Calculated properties

1. TiV₂C₂ (011) surface (Immm), V-terminated, with C beneath: r²SCAN average surface stress (f_xx + f_yy)/2 (positive in tension) 1.8 N/m
2. Pt₂GaSn (100) surface (P2₁/m), terminated by 2 Pt, with Sn beneath: r²SCAN average surface stress (f_xx + f_yy)/2 (positive in tension) -0.1 N/m
3. Nb₂Se (20-1) surface (C2/m), Se-terminated, with Nb and Nb beneath: r²SCAN average surface stress (f_xx + f_yy)/2 (positive in tension) 0.3 N/m
4. Mn₃O₅ (01-2) surface (P-1), O-terminated, with O and O beneath: r²SCAN average surface stress (f_xx + f_yy)/2 (positive in tension) -0.2 N/m
5. Sc₅Se₇ (010) surface (C2/m), Sc₅Se₇-terminated, with Sc₅Se₇ beneath: r²SCAN average surface stress (f_xx + f_yy)/2 (positive in tension) 0.7 N/m
6. SrRu₂P₂ (103) surface (I4/mmm), Ru-terminated, with P beneath: r²SCAN average surface stress (f_xx + f_yy)/2 (positive in tension) 1.2 N/m
7. Y₂Co₂Cu (011) surface (Immm), terminated by a half layer of Cu, with Co beneath: r²SCAN average surface stress (f_xx + f_yy)/2 (positive in tension) 1.1 N/m
8. Mg₂Au₃Zn (100) surface (P4/mmm), terminated by a half layer of Mg₂Zn, with 3 Au beneath: r²SCAN average surface stress (f_xx + f_yy)/2 (positive in tension) 1.4 N/m